DFT results

[r²SCAN] YBiAl2O6 in R3: cell volume V (hexagonal axes) = 316.2 Å³, number of formula units Z = 3, volume per atom = 10.54 Å³
[LDA] rhombohedral Ga2 Se2 Te1 in R-3m: cell volume (hexagonal axes, Z = 3) = 335.1 Å³
[MACE-MPA-0 (machine-learned potential)] rhombohedral Pd in R-3m: volume of the unit cell (hexagonal axes, 9 atoms) = 140.3 Å³
[LDA] cubic Al1 N1 in F-43m: unit cell volume (8 atoms) = 81.34 Å³, volume per atom = 10.17 Å³
[PBEsol] orthorhombic Sb2 Se2 Sn1 Te2 in Imm2: unit cell volume (Z = 2) = 416.9 Å³
[MACE-MPA-0+D3(BJ) (machine-learned potential)] monoclinic Hf1 In2 O7 Si1 in Cm: cell volume = 303.1 Å³, number of atoms in the cell = 22
[PBEsol] orthorhombic Au1 Ca4 N2 Sn1 in Amm2: unit-cell volume (16 atoms) = 325.7 Å³
[r²SCAN] trigonal Al1 N4 Nb1 W2 in P3m1: unit cell volume (Z = 1) = 93.85 Å³
[r²SCAN+D3(BJ)] monoclinic Br4 Ge1 La4 Si1 in P2/m: unit cell volume = 333.9 Å³, number of atoms in the cell = 10
[PET-OMAD-S (machine-learned potential)] monoclinic Cd4 Se1 Te3 in Pm: volume of the conventional unit cell = 261.2 Å³, number of formula units Z = 1, volume per atom = 32.65 Å³
[HSEsol] orthorhombic Al3 As1 Sb2 in Pmm2: cell volume V (12 atoms) = 318.6 Å³, volume per atom = 26.55 Å³
[PET-MAD-S 1.6 (machine-learned potential)] monoclinic Ge1 O8 Si1 W2 in C2/m: volume of the conventional unit cell = 233.8 Å³, number of atoms in the cell = 24
[r²SCAN] orthorhombic C1 Ir1 in Pnma: volume of the unit cell (8 atoms) = 91.94 Å³
[r²SCAN+U] orthorhombic H1 O4 P1 V1 in Cmcm: volume of the conventional unit cell (Z = 4) = 251.2 Å³
[r²SCAN+SOC] tetragonal Ag1 Cu2 Hf3 in P4/mmm: unit cell volume = 105.3 Å³, number of formula units Z = 1
[r²SCAN+rVV10] monoclinic Cl12 N1 Nb1 P2 in C2/c: unit cell volume (64 atoms) = 1634 Å³, volume per atom = 25.53 Å³
[r²SCAN+rVV10] orthorhombic Cs1 Na1 Se3 in Cmc21: unit cell volume (20 atoms) = 621.6 Å³
[PBE] monoclinic O6 Ti1 V1 Y2 in P21/c: unit-cell volume (Z = 2) = 230.6 Å³, volume per atom = 11.53 Å³
[PBEsol] SiO2 in C2/m: unit-cell volume (18 atoms) = 148.0 Å³
[PBE] triclinic Bi1 Na2 O4 Sb1 in P1: unit cell volume = 389.1 Å³, number of atoms in the cell = 24
[PBEsol] tetragonal Ag1 Sc1 Ta1 in P4/nmm: unit cell volume (Z = 2) = 111.9 Å³, volume per atom = 18.65 Å³
[PBEsol] tetragonal Hg1 Pb1 Se2 in P-4m2: unit cell volume = 134.6 Å³, number of formula units Z = 1
[PET-OMat-S (machine-learned potential)] spinel Ag2WO4: unit-cell volume = 862.9 Å³, number of atoms in the cell = 56
[HSE06] hexagonal O26 Si4 Sr3 Ta6 in P-62m: conventional cell volume (Z = 1) = 530.8 Å³